First-principles data

r2SCAN run on tetragonal BaMgGa₃ in I4̄m2 finished: energy above hull = 0.0 meV/atom, cohesive energy = 2.91 eV/atom, states at Fermi level = 0.37 per eV per atom, unenhanced Sommerfeld coefficient = 4.30 mJ/(mol K²), density = 5.20 g/cm³
r²SCAN+rVV10 run on tetragonal ScBi₂ in I4/mmm finished: energy above hull = 134 meV/atom, cohesive energy = 3.54 eV/atom, states at Fermi level = 0.38 per eV per atom, unenhanced Sommerfeld coefficient = 2.70 mJ/(mol K²), density = 9.24 g/cm³, formation energy with spin-orbit coupling = -0.433 eV/atom
PBEsol+DMFT run on Pd6SbTe2 in I4mm, +1% biaxial strain in the (001) plane finished: electronic heat capacity coefficient γ = 8.793 mJ/(mol K²)
r2SCAN run on Zn2GaSiAs4 in I-42m finished: energy above hull = 50 meV/atom, cohesive energy = 3.00 eV/atom, states at Fermi level = 0.36 per eV per atom, unenhanced Sommerfeld coefficient = 6.80 mJ/(mol K²), density = 5.01 g/cm³
r²SCAN+U run on cubic Sr₄MnFe₃O₁₂ in Im3̄m finished: energy above hull = 13 meV/atom, states at Fermi level = 0.16 per eV per atom, unenhanced Sommerfeld coefficient = 7.4 mJ/(mol K²), density = 5.59 g/cm³
r²SCAN+rVV10 run on P-Cu₂MoS₄ finished: isochoric heat capacity (50 K) = 39.9 J/(mol K), isochoric heat capacity (100 K) = 86.1 J/(mol K), isochoric heat capacity (200 K) = 135.1 J/(mol K), isochoric heat capacity (298 K) = 154.0 J/(mol K), isochoric heat capacity (600 K) = 168.7 J/(mol K), isochoric heat capacity (1000 K) = 172.2 J/(mol K)
r2SCAN run on orthorhombic Ba₂MgAl in Cmcm finished: energy above hull = 3 meV/atom, cohesive energy = 2.51 eV/atom, states at Fermi level = 0.65 per eV per atom, unenhanced Sommerfeld coefficient = 6.12 mJ/(mol K²), density = 3.66 g/cm³
PBEsol+DMFT run on hexagonal Mo₆Ge₂P in P6̄2m finished: electronic heat capacity coefficient γ = 18.558 mJ/(mol K²)
r2SCAN run on amorphous Co81Nb14Al5 (remark: a learned potential made the glass) finished: vibrational entropy at 300 K = 3.63 k_B per atom, zero-point energy = 36.0 meV/atom
r²SCAN, quasi-harmonic to first order, at constant pressure, with the electrons' part, if any run on monoclinic HfGeH in C2/m finished: heat capacity at constant pressure at 300 K by r2SCAN = 52.5 J/(mol K)
r2SCAN run on Cu3Zn2Al8 in Cmmm finished: energy above hull = 82 meV/atom, cohesive energy = 3.40 eV/atom, states at Fermi level = 0.27 per eV per atom, unenhanced Sommerfeld coefficient = 8.3 mJ/(mol K²), density = 4.40 g/cm³
r2SCAN run on orthorhombic CuGa₃ in Immm finished: energy above hull = 41 meV/atom, cohesive energy = 3.14 eV/atom, states at Fermi level = 0.32 per eV per atom, unenhanced Sommerfeld coefficient = 3.04 mJ/(mol K²), density = 6.80 g/cm³
r2SCAN run on AuPd2In in P4/mmm finished: lowest optical phonon at the zone centre (negative if imaginary) = 95.66 cm⁻¹, mean linear thermal expansion coefficient at 300 K = 13.80 10⁻⁶/K, mean Grüneisen parameter at 300 K = 2.658, heat capacity at constant pressure at 300 K = 100.68 J/(mol K), entropy at 298.15 K = 165.32 J/(mol K)
PBEsol+DMFT run on orthorhombic Zr₂Co₂Li in Immm finished: electronic heat capacity coefficient γ = 11.360 mJ/(mol K²)
r²SCAN+rVV10 run on CrNb2S6 in C2/m finished: vibrational entropy (50 K) = 22.5 J/(mol K), vibrational entropy (100 K) = 68.4 J/(mol K), vibrational entropy (200 K) = 165.6 J/(mol K), vibrational entropy (298 K) = 240.3 J/(mol K), vibrational entropy (600 K) = 387.0 J/(mol K), vibrational entropy (1000 K) = 499.5 J/(mol K)
PBEsol+DMFT run on Co3NiGa2 in P-3m1, on the lattice of Rh3NiGa2 finished: electronic heat capacity coefficient γ = 65.82 mJ/(mol K²)
PBEsol run on tetragonal HgAlInSe₄ in I4̄ finished: mean linear thermal expansion coefficient at 300 K = 7.968 10⁻⁶/K, mean Grüneisen parameter at 300 K = 0.533, heat capacity at constant pressure at 300 K = 165.34 J/(mol K), entropy at 298.15 K = 282.10 J/(mol K)
r2SCAN run on hexagonal Y₈CoGa₃ in P6₃mc finished: energy above hull = 0.0 meV/atom, cohesive energy = 4.29 eV/atom, states at Fermi level = 0.06 per eV per atom, unenhanced Sommerfeld coefficient = 1.7 mJ/(mol K²), density = 5.34 g/cm³
r2SCAN run on Sc5NCl8 in C2/m finished: energy above hull = 1 meV/atom, cohesive energy = 4.76 eV/atom, states at Fermi level = 0.28 per eV per atom, unenhanced Sommerfeld coefficient = 9.2 mJ/(mol K²), density = 3.00 g/cm³
r2SCAN run on monoclinic Sc₆SbAs₂Te₃ in C2/m finished: energy above hull = 41 meV/atom, cohesive energy = 4.69 eV/atom, states at Fermi level = 0.41 per eV per atom, unenhanced Sommerfeld coefficient = 11.5 mJ/(mol K²), density = 5.36 g/cm³, formation energy with spin-orbit coupling = -1.409 eV/atom
r²SCAN+rVV10 run on tetragonal Ba₄MnP₄ in P4₂/nmc finished: energy above hull = 128 meV/atom, cohesive energy = 4.04 eV/atom, states at Fermi level = 0.37 per eV per atom, unenhanced Sommerfeld coefficient = 7.74 mJ/(mol K²), density = 4.33 g/cm³
r2SCAN run on AuRhF6 in R-3 finished: vibrational entropy (50 K) = 19.2 J/(mol K), vibrational entropy (100 K) = 60.0 J/(mol K), vibrational entropy (200 K) = 139.2 J/(mol K), vibrational entropy (298 K) = 200.8 J/(mol K), vibrational entropy (600 K) = 328.0 J/(mol K), vibrational entropy (1000 K) = 427.2 J/(mol K)
r2SCAN run on orthorhombic TaMnPt₂ in Pmmm finished: energy above hull = 56 meV/atom, cohesive energy = 6.31 eV/atom, states at Fermi level = 0.41 per eV per atom, unenhanced Sommerfeld coefficient = 3.92 mJ/(mol K²), density = 16.85 g/cm³, formation energy with spin-orbit coupling = -0.659 eV/atom
PBEsol+DMFT run on orthorhombic Sc₂NiZnSi₂ in Pmm2 finished: electronic heat capacity coefficient γ = 7.620 mJ/(mol K²)
r²SCAN+rVV10, quasi-harmonic to first order, at constant pressure, with the electrons' part, if any run on tetragonal Ta₈W in I4/mmm finished: heat capacity at constant pressure at 300 K by r2SCAN = 226.8 J/(mol K)
r2SCAN run on monoclinic YSbF₈ in P2₁/m finished: vibrational entropy (50 K) = 22 J/(mol K), vibrational entropy (100 K) = 71 J/(mol K), vibrational entropy (200 K) = 165 J/(mol K), vibrational entropy (298 K) = 240 J/(mol K), vibrational entropy (600 K) = 396 J/(mol K), vibrational entropy (1000 K) = 519 J/(mol K)
r2SCAN run on orthorhombic CaCo₂B₆ in Immm finished: energy above hull = 49 meV/atom, cohesive energy = 5.76 eV/atom, states at Fermi level = 0.20 per eV per atom, unenhanced Sommerfeld coefficient = 4.23 mJ/(mol K²), density = 4.69 g/cm³
r2SCAN run on trigonal Rb₃Ag₂HgF₉ in P3̄m1 finished: energy above hull = 13 meV/atom, cohesive energy = 3.18 eV/atom, states at Fermi level = 0.09 per eV per atom, unenhanced Sommerfeld coefficient = 3.3 mJ/(mol K²), density = 5.42 g/cm³, formation energy with spin-orbit coupling = -2.088 eV/atom
r2SCAN run on monoclinic La₄Ni₂Pd₅ in P2/m finished: energy above hull = 46 meV/atom, cohesive energy = 4.82 eV/atom, states at Fermi level = 0.54 per eV per atom, unenhanced Sommerfeld coefficient = 13.9 mJ/(mol K²), density = 8.46 g/cm³
r²SCAN+U run on monoclinic BiFe₆O₂(PO₄)₆ in Pm finished: energy above hull = 51 meV/atom, states at Fermi level = 0.17 per eV per atom, unenhanced Sommerfeld coefficient = 15.2 mJ/(mol K²), density = 3.94 g/cm³, formation energy with spin-orbit coupling = -2.070 eV/atom
r²SCAN+U run on gamma-MnO(OH) in P21/c finished: isochoric heat capacity (50 K) = 5.2 J/(mol K), isochoric heat capacity (100 K) = 19.2 J/(mol K), isochoric heat capacity (200 K) = 44.4 J/(mol K), isochoric heat capacity (298 K) = 59.2 J/(mol K), isochoric heat capacity (600 K) = 79.2 J/(mol K), isochoric heat capacity (1000 K) = 88.8 J/(mol K) [measured: heat capacity = 64.8 J/(mol K) (manganite, 293 to 325 K)]
r2SCAN run on rhombohedral AlTa₃(PO₄)₆ in R3 finished: isochoric heat capacity (50 K) = 85 J/(mol K), isochoric heat capacity (100 K) = 211 J/(mol K), isochoric heat capacity (200 K) = 411 J/(mol K), isochoric heat capacity (298 K) = 537 J/(mol K), isochoric heat capacity (600 K) = 721 J/(mol K), isochoric heat capacity (1000 K) = 796 J/(mol K)